Simulation summary

1. YRu3Si2 [P6/mmm]: r2SCAN B_0 195 GPa
2. CuAl5Te8 [C2]: r²SCAN+rVV10 B_0 38 GPa